First-principles data

Crystal & Space group & Method & Result \\
\hline
Fe2O9Ta2Zn2 & #5 & PBE+U & unit cell volume 696.0 Å³; number of atoms in the cell 60 \\
MgRh2Si & Fm-3m & HSE & unit-cell volume (Z = 4) 209.0 Å³; volume per atom 13.06 Å³ \\
MoN & #194 & PET-OMat-S (machine-learned potential) & unit cell volume 80.74 Å³; number of atoms in the cell 8 \\
AgF4Y & #143 & r²SCAN & unit-cell volume (18 atoms) 231.3 Å³ \\
Mo2Ta & #69 & GGA-PBEsol & unit cell volume 191.9 Å³; number of atoms in the cell 12; volume per atom 15.99 Å³ \\
In4AuSb2As3 & Imm2 & rev-vdW-DF2 & unit cell volume (Z = 2) 624.5 Å³ \\
Cu6GaZn & #225 & r²SCAN & unit cell volume (Z = 4) 384.3 Å³ \\
LiLaC & P42/mmc & r²SCAN & unit cell volume 115.2 Å³; number of atoms in the cell 6 \\